Ti2Nb8Mo (C2/m, No. 12) | r2SCAN | G: 42 GPa | modulus of elasticity: 116 GPa
Y3Ni4P4 (Immm, No. 71) | r2SCAN | G: 90.4 GPa | modulus of elasticity: 224 GPa | ν: 0.24 | mass density: 6.11 g cm⁻³ | hydrostatic bulk modulus: 141 GPa | A_U: 0.11
LiBO2 (P21/c, No. 14) | r2SCAN | G: 36.7 GPa | modulus of elasticity: 91.9 GPa | ν: 0.25 | mass density: 2.24 g cm⁻³ | hydrostatic bulk modulus: 33.9 GPa | A_U: 12; vs expt.: density = 2.18 g/cm³
takedaite (Ca3(BO3)2) | r2SCAN | G: 39 GPa | modulus of elasticity: 102 GPa